Calculated properties

compound	symmetry	system	functional	result
Mg3V2O8	R-3m	F on O's site, site 18h at 0.15 0.85 0.58	r2SCAN with HSE06 band edges	number of unpaired electrons per defect of charge +1 0.00; number of unpaired electrons per defect of charge 0 1
HgBeS2	I-42d	Li substitutional on Hg (Li_Hg)	r2SCAN with HSE06 band edges	number of unpaired electrons per defect of charge 0 1; number of unpaired electrons per defect of charge -1 0.00